DFT results

## K2PbSnCl6 in P21/c, (010) surface
r2SCAN+rVV10 results
γ$_{surf}$: 0.21 J/m²

## TbMnO3 in Pnma
optB88-vdW results
remark: in its own antiferromagnetic order; 4f moments left out
magnetization M: 0.00 Bohr magnetons per atom